{"compound": "AlPt2Ta", "space_group": "P4/mmm", "method": "HISS", "density of states N(E) averaged over approximately E_F ± 0.2 eV [states/eV per atom]": 0.467, "average v_F [10⁵ m/s]": 6.051, "elastic modulus C11 [GPa]": 163.6, "elastic modulus C12 [GPa]": 308.9, "elastic modulus C13 [GPa]": 248.0, "elastic modulus C33 [GPa]": 267.1}